Computed values

We ran r2SCAN on SmSnF7 (P21/c) and found that its √⟨u_a²⟩ of Sm at 298 K is 0.072 Å, its square root of the b-axis mean-square displacement of Sm at 298 K is 0.077 Å, its r.m.s. amplitude of thermal vibration of Sm along the c-axis at T = 298 K is 0.076 Å, its √⟨u_a²⟩ of Sn at 298 K is 0.077 Å, its square root of the b-axis mean-square displacement of Sn at 298 K is 0.078 Å and its r.m.s. amplitude of thermal vibration of Sn along the c-axis at T = 298 K is 0.073 Å.
When Hf2SnPtSe8 (P2/m) (+2.4% axial strain along [100] at fixed cross-section) is calculated with rVV10, the lowest zone-center optical phonon frequency (negative if imaginary) is -51.60 cm-1.
When NaLi3CrSbO6 (C2) is calculated with r2SCAN+U, the energy above the hull (EAH) is 9 meV per atom, the density ρ is 4.44 g cm⁻³ and the spin-orbit-corrected formation energy per atom is -2.156 eV per atom.
When Ti3SCl7 (P3) is calculated with r2SCAN+U+rVV10, the theoretical E_g^dir is 1.57 eV.
We ran r2SCAN+rVV10 on gallium at the germanium position (GaGe) (site 1 of 8) in Y4FeGe8 (Pmm2) (1/16 substitution) (remark: doubtful: it includes the strain energy of another functional's geometry) and found that its ΔE_sub is 0.13 eV.
We ran r2SCAN+rVV10 on NbS2 (niobium disulfide) (P-6m2) and found that its magnitude of e²qQ/h at the S site is 6.49 MHz and its highest nuclear quadrupole resonance frequency of sulfur is 3.25 MHz.
When AgAl (P21/m) is calculated with PET-OMat-S (machine-learned potential), the enthalpy of formation is -0.06 eV per atom.
We ran r2SCAN on Y2Rh3IrP4 (P-4m2) and found that its average Bader charge of Y is 1.78 e, its average Bader charge of Rh is -0.48 e, its average Bader charge of Ir is -0.63 e and its average Bader charge of P is -0.37 e.